Tb3Cu3Sb4 (I-43d), Te on Sb's site by DFT-HSE06 (remark: further charges may be stable; 4f levels left out) → transition level above valence band (+1/0) 0.58 eV, transition level below conduction band (+1/0) 0.00 eV
monoclinic ZrO2 (P21/c), Al on Zr's site next to Ta on Zr's site by PBE0 (remark: at or just beyond a band edge in HSE06) → transition level above valence band (-1/-2) 5.67 eV, transition level below conduction band (-1/-2) 0.30 eV
InAsSe3 (C2/m), Ni substituting for As (Ni_As) by r2SCAN+rVV10 with HSE06 band edges (remark: further charges may be stable) → transition level above valence band (+3/+1) 0.02 eV, transition level below conduction band (+3/+1) 0.86 eV, transition level above valence band (+1/0) 0.07 eV, transition level below conduction band (+1/0) 0.80 eV, transition level above valence band (0/-1) 0.22 eV, transition level below conduction band (0/-1) 0.66 eV